crystal  space group  method  result
zinc sulfide  Pmn21, orthorhombic  r²SCAN  volume of the unit cell 319.8 Å³; number of atoms in the cell 16
magnesium zirconate  R-3, rhombohedral  r²SCAN  cell volume V (hexagonal axes, 30 atoms) 348.2 Å³
BaRh2Sb2  I4/mmm, tetragonal  TM  cell volume (Z = 2) 240.5 Å³; volume per atom 24.05 Å³
MgCuSTe  P4/mmm, tetragonal  AM05  volume of the unit cell (Z = 1) 79.01 Å³; volume per atom 19.75 Å³
Zr4C3O  Cmmm, orthorhombic  PET-OMAD-S (machine-learned potential)  cell volume V 199.4 Å³; number of formula units Z 2; volume per atom 12.46 Å³
Y2PtSe4  P21/c  r²SCAN+rVV10  unit-cell volume (14 atoms) 317.8 Å³
CsAuTe  Pnma, orthorhombic  HSEsol  cell volume V (12 atoms) 483.5 Å³; volume per atom 40.29 Å³
PbGe4C  P3m1, trigonal  GGA-PBEsol  cell volume V (Z = 1) 118.1 Å³
La3Au8Al3  Immm, orthorhombic  r²SCAN  unit-cell volume 593.9 Å³; number of formula units Z 2; volume per atom 21.21 Å³
Cs4V2O7  P63/mmc, hexagonal  PBE+U  cell volume (26 atoms) 661.2 Å³
hcp hafnium  -  CHGNet 0.3.0 (machine-learned potential)  volume of the conventional unit cell 44.75 Å³; number of atoms in the cell 2; volume per atom 22.38 Å³
ordered In0.75Al0.25N  Pm, monoclinic  GFN1-xTB (tight binding)  volume of the conventional unit cell (8 atoms) 128.4 Å³
Sc4NiPt2Au  R-3m, rhombohedral  GGA-PBEsol  unit-cell volume (hexagonal axes) 414.5 Å³; number of formula units Z 3
VTi2Si3C6  P3m1, trigonal  r²SCAN  unit cell volume (12 atoms) 137.5 Å³
La10Y9S27  C2/m, monoclinic  r²SCAN  conventional cell volume 2210 Å³; number of formula units Z 2
Ti2WMoCo8  P3m1  SevenNet-0 (machine-learned potential)  conventional cell volume (12 atoms) 146.8 Å³